First-principles data

ordered Mg7In0.5Ga0.5 (space group P4/mmm)
functional: DFT-r2SCAN
bulk elastic modulus: 42 GPa

Ga4B3As7 (space group R3m), ε_biax = +2% in the (0001) plane, all other strains zero
functional: DFT-HSE06
mean distance to the closest neighbouring atom: 2.233 Å
minimum first-shell distance around As: 2.074 Å
longest As–X distance (X = first-shell neighbor): 2.464 Å